crystal	symmetry	functional	α_e	E_b (electron polaron) [meV]	polaron effective mass m*_p (electron) [m_0]	α_h	average ħω_LO [meV]
La2O2(SO4)	C2/c	DFT-r2SCAN	4.50	266	5.3	7.45	55